Calculated properties

formula  space group  method  remark  result
cubic Pt<sub>3</sub>Zr  -  r2SCAN meta-GGA  -  plasma energy 2.3 eV; root mean square Fermi speed 0.53 ×10⁶ m/s; states of both spins at Fermi level 0.12 per eV per atom; electron phonon coupling lambda 0.06; transport electron phonon coupling 0.06; phonon energy below which half of the transport coupling lies 14 meV
Zn<sub>3</sub>Ag<sub>2</sub>Sr<sub>2</sub>  C2/m  r2SCAN meta-GGA  -  bulk modulus 38 GPa
Na2Cr2TiSe6  C2/m  r2SCAN meta-GGA  -  energy above hull 3 meV/atom; cohesive energy 3.79 eV/atom; density 4.53 g/cm³
KBiW2O8  C2/c  r2SCAN meta-GGA  -  rms displacement at 298 K (W, a) 0.076 Å; rms displacement at 298 K (W, b) 0.073 Å; rms displacement at 298 K (W, c) 0.073 Å; rms displacement at 298 K (O, a) 0.109 Å; rms displacement at 298 K (O, b) 0.103 Å; rms displacement at 298 K (O, c) 0.103 Å
BaMo<sub>2</sub>O<sub>14</sub>P<sub>3</sub>  Cc  r2SCAN+U and HSE06  signs depend on the cell's orientation  piezoelectric stress coefficient (e11) 0.19 C/m²; piezoelectric stress coefficient (e12) 0.04 C/m²; piezoelectric stress coefficient (e13) -0.03 C/m²; piezoelectric stress coefficient (e15) 0.06 C/m²; piezoelectric stress coefficient (e24) -0.07 C/m²; piezoelectric stress coefficient (e26) 0.14 C/m²
Hf2SbTe2  R-3m  r2SCAN+rVV10  -  states at the Fermi level 0.34 per eV per atom
Sc<sub>6</sub>GeS<sub>4</sub>  Cmcm  r2SCAN meta-GGA  -  interband ε2 (3 eV) 5.7; interband ε2 (5 eV) 5.9
SnAgMg<sub>14</sub>  P4/mmm  r2SCAN meta-GGA  -  reflectance (450 nm) 86 %; reflectance (550 nm) 87 %; reflectance (633 nm) 87 %; reflectance (650 nm) 87 %
HfAuAl  F-43m  PET-MAD-S 1.6 (machine-learned potential)  -  lowest optical phonon at the zone centre (negative if imaginary) 150.1 cm⁻¹; mean lattice thermal conductivity at 300 K 12.76 W/(m K); mean lattice thermal conductivity at 300 K with a single isotope of each element 12.80 W/(m K)
Al<sub>3</sub>Ga<sub>5</sub>  C2/m  r2SCAN meta-GGA  -  mean Bader charge (Ga) -0.36 e; mean Bader charge (Al) 0.60 e
HgMg<sub>3</sub>S<sub>2</sub>SeTe  Cm  MACE-MPA-0 (machine-learned potential)  -  formation energy -0.93 eV/atom
CoFeSi<sub>2</sub>  P2<sub>1</sub>  r2SCAN meta-GGA  -  bulk modulus 234 GPa